Computed values

r²SCAN+U and HSE06 predicts that CrGeNbO6 (P42nm) has a peak electromechanical coupling k² of the shear thickness mode of 4.1 %, a highest transverse thin-film piezoelectric coefficient e_31,f of 1.15 C m⁻² and a maximum piezoelectric energy-harvesting figure of merit (FOM) of 6.8 GPa.